Simulation summary

Formula & Symmetry & Theory & Result \\
\hline
delafossite AgAlO2 & R-3m & DFT (r2SCAN) & unit cell volume (hexagonal axes, 12 atoms) 132.1 Å³ \\
rhombohedral Sn$_2$Ge$_3$SeTe$_4$ & R3m & rVV10 & unit cell volume (hexagonal axes) 905.8 Å³; number of atoms in the cell 30 \\
K3SeBr & R3c & r2SCAN+rVV10 & unit cell volume (hexagonal axes) 1241 Å³; number of atoms in the cell 30; volume per atom 41.37 Å³ \\
tetragonal barium rhodium hydride Ba$_3$RhH$_5$ & I4/mcm & DFT (r2SCAN) & unit cell volume 659.9 Å³; number of formula units Z 4; volume per atom 18.33 Å³ \\
rhombohedral lithium bismuth selenide LiBiSe$_2$ & R$\bar{3}$m & r2SCAN+rVV10 & unit cell volume (hexagonal axes) 286.2 Å³; number of formula units Z 3 \\
trigonal Sc$_2$NF$_2$ & P$\bar{3}$m1 & DFT (PBE) & unit cell volume (5 atoms) 67.90 Å³ \\
tetragonal chromium technetium oxide Cr$_2$TcO$_6$ & P4$_2$/mnm & r2SCAN+U & unit cell volume 182.2 Å³; number of formula units Z 2 \\
orthorhombic hafnium titanium sulfide HfTiS$_4$ & Cmmm & MACE-MPA-0 (machine-learned potential) & unit cell volume 253.1 Å³; number of formula units Z 2 \\
SnBr2 & Pnma & r2SCAN+rVV10 & unit cell volume (Z = 4) 374.0 Å³; volume per atom 31.17 Å³ \\
orthorhombic Al$_2$In$_2$As$_2$PSb & Amm2 & PET-OMAD-S (machine-learned potential) & unit cell volume 419.2 Å³; number of atoms in the cell 16; volume per atom 26.20 Å³ \\
monoclinic La$_6$P$_5$S & C2/m & r2SCAN+D4 & unit cell volume 655.3 Å³; number of atoms in the cell 24 \\
cubic AlB$_3$N$_4$ & P$\bar{4}$3m & DFT (LDA) & unit cell volume 54.31 Å³; number of formula units Z 1 \\